Computed values

With r2SCAN+rVV10, we obtain for the Cu(111)–Bi2Te3 monolayer interface an unrelaxed interfacial cleavage energy of 1.14 J/m^2, a sheet-to-surface distance of 2.29 Å, a work function Φ of the contact of 4.94 eV and a vacuum level (VL) shift due to the added sheet of -0.629 eV.